* CoNiGa$_{3}$ in Imma, orthorhombic: DFT (r2SCAN) principal EFG component V$_{zz}$ at the Ni site 1.92 ×10²¹ V/m², Ni quadrupolar asymmetry parameter η$_{Q}$ 0.69, absolute value of eQV_zz/h at the nickel nucleus 7.52 MHz, maximum nickel nuclear quadrupole resonance (NQR) frequency 4.05 MHz
* Lu$_{2}$Co$_{2}$Pb in Cmmm, orthorhombic: DFT (r2SCAN) principal EFG component V$_{zz}$ at the Lu site -6.32 ×10²¹ V/m², Lu quadrupolar asymmetry parameter η$_{Q}$ 0.22, absolute value of eQV_zz/h at the lutetium nucleus 533 MHz, maximum lutetium nuclear quadrupole resonance (NQR) frequency 114 MHz, principal EFG component V$_{zz}$ at the Co site -2.33 ×10²¹ V/m², Co quadrupolar asymmetry parameter η$_{Q}$ 0.95
* LaGeBi in Cmcm, orthorhombic: r²SCAN+rVV10 principal EFG component V$_{zz}$ at the La site -3.92 ×10²¹ V/m², La quadrupolar asymmetry parameter η$_{Q}$ 0.05, absolute value of eQV_zz/h at the lanthanum nucleus 19.5 MHz, maximum lanthanum nuclear quadrupole resonance (NQR) frequency 4.19 MHz, principal EFG component V$_{zz}$ at the Ge site -10.5 ×10²¹ V/m², Ge quadrupolar asymmetry parameter η$_{Q}$ 0.18
* Ca$_{4}$RhP in P4/mmm, tetragonal: DFT (r2SCAN) principal EFG component V$_{zz}$ at the P site -1.06 ×10²¹ V/m², P quadrupolar asymmetry parameter η$_{Q}$ 0.00
* SrNbVO$_{6}$ in P3, trigonal: DFT (r2SCAN) principal EFG component V$_{zz}$ at the Sr site -3.16 ×10²¹ V/m², Sr quadrupolar asymmetry parameter η$_{Q}$ 0.00, absolute value of eQV_zz/h at the strontium nucleus 23.3 MHz, maximum strontium nuclear quadrupole resonance (NQR) frequency 3.89 MHz, principal EFG component V$_{zz}$ at the Nb site 7.87 ×10²¹ V/m², Nb quadrupolar asymmetry parameter η$_{Q}$ 0.00
* BaRu$_{4}$Ge$_{4}$ in I4/m, tetragonal: DFT (r2SCAN) principal EFG component V$_{zz}$ at the Ba site 11.1 ×10²¹ V/m², Ba quadrupolar asymmetry parameter η$_{Q}$ 0.00, absolute value of eQV_zz/h at the barium nucleus 63.5 MHz, maximum barium nuclear quadrupole resonance (NQR) frequency 31.7 MHz, principal EFG component V$_{zz}$ at the Ru site 5.82 ×10²¹ V/m², Ru quadrupolar asymmetry parameter η$_{Q}$ 0.12
* NaLiFeI$_{5}$ in C2/c, monoclinic: r²SCAN+U+rVV10 principal EFG component V$_{zz}$ at the Na site -0.93 ×10²¹ V/m², Na quadrupolar asymmetry parameter η$_{Q}$ 0.63, absolute value of eQV_zz/h at the sodium nucleus 2.34 MHz, maximum sodium nuclear quadrupole resonance (NQR) frequency 1.24 MHz, principal EFG component V$_{zz}$ at the Li site -0.168 ×10²¹ V/m², Li quadrupolar asymmetry parameter η$_{Q}$ 0.19
* Ce$_{2}$SbS$_{5}$Br in P2$_{1}$/c, monoclinic: DFT (r2SCAN) principal EFG component V$_{zz}$ at the Sb site -25.9 ×10²¹ V/m², Sb quadrupolar asymmetry parameter η$_{Q}$ 0.31, absolute value of eQV_zz/h at the antimony nucleus 340 MHz, maximum antimony nuclear quadrupole resonance (NQR) frequency 100 MHz, principal EFG component V$_{zz}$ at the Br site -2.49 ×10²¹ V/m², Br quadrupolar asymmetry parameter η$_{Q}$ 0.47
* C4H20N4O6P2Zn in P21/c: r²SCAN+rVV10 principal EFG component V$_{zz}$ at the Zn site -5.09 ×10²¹ V/m², Zn quadrupolar asymmetry parameter η$_{Q}$ 0.81, absolute value of eQV_zz/h at the zinc nucleus 15.0 MHz, maximum zinc nuclear quadrupole resonance (NQR) frequency 4.10 MHz, principal EFG component V$_{zz}$ at the P site -0.73 ×10²¹ V/m², P quadrupolar asymmetry parameter η$_{Q}$ 0.90
* Zr$_{2}$TiCo$_{3}$ in Imma, orthorhombic: DFT (r2SCAN) principal EFG component V$_{zz}$ at the Ti site -0.30 ×10²¹ V/m², Ti quadrupolar asymmetry parameter η$_{Q}$ 0.90, absolute value of eQV_zz/h at the titanium nucleus 1.81 MHz, maximum titanium nuclear quadrupole resonance (NQR) frequency 0.354 MHz
* BaCaAg$_{2}$P$_{2}$ in P-3m1, trigonal: DFT (r2SCAN) principal EFG component V$_{zz}$ at the Ba site -4.05 ×10²¹ V/m², Ba quadrupolar asymmetry parameter η$_{Q}$ 0.00, absolute value of eQV_zz/h at the barium nucleus 23.1 MHz, maximum barium nuclear quadrupole resonance (NQR) frequency 11.6 MHz, principal EFG component V$_{zz}$ at the Ca site 0.25 ×10²¹ V/m², Ca quadrupolar asymmetry parameter η$_{Q}$ 0.00
* SrGe2F6 in C2/m: r²SCAN+rVV10 principal EFG component V$_{zz}$ at the Sr site -4.29 ×10²¹ V/m², Sr quadrupolar asymmetry parameter η$_{Q}$ 0.34, absolute value of eQV_zz/h at the strontium nucleus 31.7 MHz, maximum strontium nuclear quadrupole resonance (NQR) frequency 5.23 MHz, principal EFG component V$_{zz}$ at the Ge site -17.8 ×10²¹ V/m², Ge quadrupolar asymmetry parameter η$_{Q}$ 0.25